PdNi2In [P4/mmm], +1% biaxial strain in the (001) plane by r²SCAN → lattice strain Δd/d$_{0}$ of the (001) planes -1.432 %
HfNb$_{2}$N [#129], +1% isotropic strain within the (001) plane by r²SCAN → lattice strain Δd/d$_{0}$ of the (001) planes -0.932 %
K$_{2}$LiAg$_{3}$V$_{2}$O$_{8}$ [#81], -2% isotropic strain within the (001) plane by r²SCAN → lattice strain Δd/d$_{0}$ of the (001) planes 4.507 %
GeSi$_{7}$ [#115], +1.5% isotropic strain within the (001) plane by r²SCAN → lattice strain Δd/d$_{0}$ of the (001) planes -1.105 %